DFT results

r2SCAN+rVV10 and HSE06 run on C13H9MnNO5 in Imma, No. 74 (remark: has imaginary modes) finished: highest polar longitudinal frequency = 3267 cm-1